DFT results

PBEsol run on HfZrC2 (space group P4/mmm) finished: unit-cell volume = 49.89 Å³, number of formula units Z = 1
r2SCAN run on monoclinic Ag2CO3 finished: volume of the conventional unit cell (12 atoms) = 150.1 Å³, volume per atom = 12.51 Å³
r2SCAN run on Sn3AlSr4 (space group Pmm2) finished: conventional cell volume = 276.4 Å³, number of formula units Z = 1, volume per atom = 34.55 Å³
PBEsol run on TiSr2N2I2 (space group I4/mmm) finished: cell volume = 319.5 Å³, number of formula units Z = 2
PBEsol run on B2AsSb (space group R3m) finished: unit cell volume (hexagonal axes) = 376.5 Å³, number of formula units Z = 6
PET-OMat-S (machine-learned potential) run on BaZrTe3 (space group P63/mmc) finished: unit cell volume = 351.0 Å³, number of formula units Z = 2
r2SCAN run on HfGeSi2O8 (space group P3m1) finished: cell volume V = 248.3 Å³, number of formula units Z = 1
GFN1-xTB (tight binding) run on 3R-WS2 (space group R3m) (remark: doubtful: it relaxed to a cell whose proportions differ from the given one's by over 8%) finished: conventional cell volume (hexagonal axes, Z = 3) = 152.6 Å³